First-principles data

Crystal	Symmetry	Functional	Result
Li2CO3·H2O	C2/c	HSE06+D3	cell volume (Z = 8) 643.0 Å³; volume per atom 8.930 Å³
TiWN2	P4/mmm	SevenNet-l3i5 (machine-learned potential)	cell volume 39.90 Å³; number of formula units Z 1
CaFe2P2	I4/mmm	DFT-r2SCAN	cell volume (10 atoms) 160.3 Å³; volume per atom 16.03 Å³
Y2AuZn	P4/mmm	MACE-MPA-0 (machine-learned potential)	volume of the conventional unit cell (Z = 1) 93.12 Å³
K2NiAs2	Cmcm	DFT-PBE	unit cell volume 546.1 Å³; number of formula units Z 4; volume per atom 27.30 Å³
CrSbTe	P2_13	DFT-PBE	cell volume V (12 atoms) 294.6 Å³
Sr5VN5	Pbcm	DFT-r2SCAN	cell volume 797.7 Å³; number of atoms in the cell 44
RuNi3CuAl5	P4mm	DFT-PBEsol	cell volume (Z = 1) 123.0 Å³
Sr2Y2O5	Pnma	DFT-r2SCAN	unit-cell volume (Z = 4) 609.5 Å³; volume per atom 16.93 Å³
In5GaP6	P3m1	DFT-PBEsol	volume of the conventional unit cell 294.0 Å³; number of atoms in the cell 12; volume per atom 24.50 Å³
Rb3I2Cl	Cmcm	DFT-r2SCAN	volume of the unit cell (Z = 4) 1095 Å³
Pb21IrV6O28(PO4)7	R3	r²SCAN+rVV10	unit cell volume (hexagonal axes, 273 atoms) 3890 Å³; volume per atom 14.25 Å³
Cs2AgBr4	P4/mmm	r²SCAN+rVV10	cell volume V (Z = 1) 291.1 Å³; volume per atom 41.59 Å³
NbAlN2	I4_1/amd	DFT-r2SCAN	cell volume V 155.2 Å³; number of atoms in the cell 16; volume per atom 9.701 Å³
Ti2Co2NiSi4	P-3m1	DFT-PBEsol	cell volume V 122.2 Å³; number of formula units Z 1
LuIrAl	P-62m	DFT-r2SCAN	cell volume (Z = 3) 164.1 Å³